Simulation summary

r²SCAN gives Li3VCl6 (C2) a unit-cell volume of 400.4 Å³ and a number of formula units Z of 2.

GGA-PBEsol gives ordered Mg0.8Cd0.2O (I4/mmm, no. 139) a unit-cell volume of 206.7 Å³ and a number of atoms in the cell of 20.

GGA-PBE gives Tl2SiS3 (P-1, no. 2) a unit-cell volume of 384.1 Å³ and a number of atoms in the cell of 12.

DFT-LDA gives In3Rh4Sc (I4/mmm, no. 139) a unit-cell volume (16 atoms) of 251.0 Å³.

PET-OMat-S (machine-learned potential) predicts that marcasite-type RuTe2 (Pnnm) has a unit-cell volume of 140.5 Å³, a number of atoms in the cell of 6 and a volume per atom of 23.41 Å³.

r2SCAN+rVV10 gives Mn5Fe2Se8 (I-4m2) a unit-cell volume of 723.6 Å³, a number of formula units Z of 2 and a volume per atom of 24.12 Å³.

revTPSS gives double perovskite FeNaCs2Cl6 a unit-cell volume of 1132 Å³, a number of formula units Z of 4 and a volume per atom of 28.31 Å³.

r2SCAN+D4 predicts that POBr3 (Pnma, no. 62) has a unit-cell volume (Z = 4) of 561.4 Å³.

r²SCAN gives AlInCa2 (Amm2, no. 38) a unit-cell volume of 229.7 Å³ and a number of formula units Z of 2.

r²SCAN predicts that Ga2MnTi (I4/mmm, no. 139) has a unit-cell volume (8 atoms) of 119.1 Å³.

HSE predicts that GaAl3P2Bi2 (R3m, no. 160) has a unit-cell volume (hexagonal axes) of 619.4 Å³ and a number of formula units Z of 3.

SG4 predicts that RbPbCl3 (R-3c) has a unit-cell volume (hexagonal axes) of 1018 Å³ and a number of formula units Z of 6.

r²SCAN predicts that ordered In0.25Ga0.75As (Pm, no. 6) has a unit-cell volume of 193.0 Å³, a number of atoms in the cell of 8 and a volume per atom of 24.12 Å³.

r²SCAN gives Sn2Au3Ni6Pd (P-3m1, no. 164) a unit-cell volume of 168.8 Å³ and a number of formula units Z of 1.

GGA-PBEsol predicts that InTi2C MAX phase has a unit-cell volume of 117.2 Å³, a number of atoms in the cell of 8 and a volume per atom of 14.65 Å³.

r²SCAN predicts that monoclinic Tm2C3N6 has a unit-cell volume of 267.1 Å³ and a number of formula units Z of 2.